Task: estimate the r2SCAN meta-GGA result for La2Si3O9 (P6_3/m).
Answer: rigidity modulus 32 GPa and tensile modulus 81 GPa

Task: estimate the r2SCAN meta-GGA result for CeReB4 (Pbam).
Answer: rigidity modulus 203 GPa, tensile modulus 475 GPa, Poisson coefficient 0.17, ρ 9.58 g cm⁻³, bulk modulus B 241 GPa and universal anisotropic index 0.04

Task: estimate the r2SCAN meta-GGA result for YGaTeO6 (P-31c).
Answer: rigidity modulus 78.4 GPa, tensile modulus 202 GPa, Poisson coefficient 0.29, ρ 5.76 g cm⁻³, bulk modulus B 157 GPa and universal anisotropic index 0.58

Q: What does r2SCAN meta-GGA give for Hf2Mn3Al (R-3m)?
A: The rigidity modulus is 88.6 GPa, the tensile modulus is 204 GPa, the Poisson coefficient is 0.15, the ρ is 9.32 g cm⁻³, the bulk modulus B is 96.6 GPa and the universal anisotropic index is 0.05.